First-principles data

B11 AuTi by DFT (PBEsol) -> lowest Γ-point phonon frequency excluding acoustic modes (imaginary reported as negative) 105.4 1/cm, average linear CTE at 300 K 9.556 ×10⁻⁶ K⁻¹, Grüneisen parameter at 300 K 1.925, Cp (300 K) 48.42 J/(mol K), standard entropy at 298.15 K 70.36 J/(mol K)
cubic RhCa2 (No. 225) by DFT (PBEsol) -> lowest Γ-point phonon frequency excluding acoustic modes (imaginary reported as negative) 134.2 1/cm, average linear CTE at 300 K 15.41 ×10⁻⁶ K⁻¹, Grüneisen parameter at 300 K 1.317, Cp (300 K) 75.00 J/(mol K), standard entropy at 298.15 K 121.17 J/(mol K)
orthorhombic SnGeSi2O8 (No. 65) by DFT (PBEsol) -> lowest Γ-point phonon frequency excluding acoustic modes (imaginary reported as negative) 154.7 1/cm, ⟨ε∞⟩ 3.985, average linear CTE at 300 K 4.792 ×10⁻⁶ K⁻¹, Grüneisen parameter at 300 K 1.195, Cp (300 K) 198.6 J/(mol K), standard entropy at 298.15 K 150.5 J/(mol K)
tetragonal NiMgSi (No. 129) by DFT (PBEsol) -> lowest Γ-point phonon frequency excluding acoustic modes (imaginary reported as negative) 165.7 1/cm, average linear CTE at 300 K 13.57 ×10⁻⁶ K⁻¹, Grüneisen parameter at 300 K 1.561, Cp (300 K) 69.36 J/(mol K), standard entropy at 298.15 K 78.27 J/(mol K)